Simulation summary

Calculations on AlB3Ba3O9 (R-3, no. 148) with DFT-r2SCAN yield a bulk modulus of 97 GPa.
With HSE06 with spin-orbit coupling, we obtain for AlBa3O7Sb (I4mm, no. 107) a spin splitting at the conduction edge in HSE06 of 0.000 meV, a band gap with spin-orbit coupling in HSE06 of 2.98 eV, a spin splitting at the valence edge in HSE06 of 0.000 meV, a Rashba coefficient of the valence edge in HSE06 of 0.00 eV Å, a Rashba coefficient of the conduction edge in HSE06 of 0.0377 eV Å and an excess of the least direct gap over the band gap with spin-orbit coupling in HSE06 of 0.37 eV.